| Compound | Symmetry | Functional | Remark | Result | experiment |
|---|---|---|---|---|---|
| Pu2Os3Si | R-3m | DFT (r2SCAN) | - | formation energy relative to the convex hull 46 meV atom⁻¹; crystal binding energy relative to isolated atoms 6.26 eV/atom; density of states at the Fermi energy 1.51 per eV per atom; γ_band 21.36 mJ/(mol K²); volumetric mass density 17.23 g/cm^3; E_form (SOC) -0.407 eV/atom | - |
| MgTi2B6 | P6/mmm | PBEsol+DMFT | - | electronic specific heat coefficient Cel/T 4.509 mJ/(mol K²) | - |
| MgLaAuP₂ | P3m1, #156 | DFT (r2SCAN) | - | entropy at 298.15 K 171.45 J/(mol K) | - |
| Hg3Tl4S2 | C2/m | r2SCAN+rVV10 | - | formation energy relative to the convex hull 74 meV atom⁻¹; crystal binding energy relative to isolated atoms 2.18 eV/atom; density of states at the Fermi energy 0.11 per eV per atom; γ_band 2.34 mJ/(mol K²); volumetric mass density 9.64 g/cm^3; E_form (SOC) -0.148 eV/atom | - |
| AgIn alloyed with Fe at 3 of 10 Ag positions and Pb at 5 of 10 In positions | - | DFT (r2SCAN) | it fails the test of stability | relative volume change upon formation from the pure elements -1.96 %; ΔfH 0.1881 eV/atom; E_hull (compound itself excluded from the hull) 0.2195 eV/atom | - |
| Bi3AsTe6 | R3m | r2SCAN+rVV10, harmonic | - | edge wavenumber ratio ν_high/ν_low for the first gap in the r2SCAN lattice vibration spectrum (1 in the absence of a gap) 1; r2SCAN-calculated energy of zero-point motion 15.8 meV atom⁻¹; r2SCAN vibrational entropy at 298 K 498 J/(mol K) | - |
| WCo2GeSi2 | P4mm | PBEsol+DMFT | - | electronic specific heat coefficient Cel/T 10.434 mJ/(mol K²) | - |
| Ca₂LaYS₄ | P2/m, #10 | DFT (r2SCAN) | - | formation energy relative to the convex hull 52 meV atom⁻¹; crystal binding energy relative to isolated atoms 5.36 eV/atom; density of states at the Fermi energy 0.37 per eV per atom; γ_band 7.04 mJ/(mol K²); volumetric mass density 3.92 g/cm^3 | - |
| ordered AuIn₀.₅Al₀.₅ | R3̄m, #166 | DFT (r2SCAN) | - | formation energy relative to the convex hull 111 meV atom⁻¹; crystal binding energy relative to isolated atoms 3.44 eV/atom; density of states at the Fermi energy 0.33 per eV per atom; γ_band 1.58 mJ/(mol K²); volumetric mass density 11.53 g/cm^3; E_form (SOC) -0.236 eV/atom | - |
| Mg₅PdAu₂Sn₂ | P4/mbm, #127 | DFT (r2SCAN) | - | formation energy relative to the convex hull 110 meV atom⁻¹; crystal binding energy relative to isolated atoms 2.99 eV/atom; density of states at the Fermi energy 0.30 per eV per atom; γ_band 7.1 mJ/(mol K²); volumetric mass density 7.03 g/cm^3; E_form (SOC) -0.390 eV/atom | - |
| ScCoAl₄ | Cmcm, #63 | DFT (r2SCAN) | - | formation energy relative to the convex hull 89 meV atom⁻¹; crystal binding energy relative to isolated atoms 4.29 eV/atom; density of states at the Fermi energy 0.36 per eV per atom; γ_band 5.04 mJ/(mol K²); volumetric mass density 3.68 g/cm^3 | - |
| Pd₃SbP | P2₁/c, #14 | DFT (r2SCAN) | - | formation energy relative to the convex hull 77 meV atom⁻¹; crystal binding energy relative to isolated atoms 4.05 eV/atom; density of states at the Fermi energy 0.31 per eV per atom; γ_band 3.70 mJ/(mol K²); volumetric mass density 9.11 g/cm^3; E_form (SOC) -0.393 eV/atom | - |
| TaWTiRu | F4̄3m, #216 | PET-OMAD-S (machine-learned potential) | - | frequency of the lowest Γ-point optical mode (negative values denote imaginary frequencies) 145.6 cm-1; mean coefficient of linear thermal expansion at T = 300 K 7.158 ppm/K; thermodynamic Grüneisen parameter γth at 300 K 1.923; Cp (300 K) 94.44 J/(mol K); entropy at 298.15 K 127.72 J/(mol K) | - |
| antimony triselenide (Sb2Se3) | P2₁/m, #11 | DFT (PBEsol) | - | frequency of the lowest Γ-point optical mode (negative values denote imaginary frequencies) 38.90 cm-1; mean coefficient of linear thermal expansion at T = 300 K 19.72 ppm/K; thermodynamic Grüneisen parameter γth at 300 K 0.974; Cp (300 K) 123.60 J/(mol K); entropy at 298.15 K 227.90 J/(mol K) | Sb2Se3 (Pnma): heat capacity 124.9 J/(mol K) (298 K), standard entropy 50.5 cal/(mol K) (298 K) |
| La2AgZn4In3 | P-4m2 | DFT (r2SCAN) | - | formation energy relative to the convex hull 33 meV atom⁻¹; crystal binding energy relative to isolated atoms 2.81 eV/atom; density of states at the Fermi energy 0.38 per eV per atom; γ_band 8.9 mJ/(mol K²); volumetric mass density 7.36 g/cm^3 | - |
| Mg₂(SeO₃)F₂ | Pnma, #62 | DFT (r2SCAN) | - | vibrational contribution to the entropy at 50 K 5.6 J/(mol K); vibrational contribution to the entropy at 100 K 29.6 J/(mol K); vibrational contribution to the entropy at 200 K 91.2 J/(mol K); vibrational contribution to the entropy at 298 K 145.6 J/(mol K); vibrational contribution to the entropy at 600 K 265.6 J/(mol K); vibrational contribution to the entropy at 1000 K 362.4 J/(mol K) | - |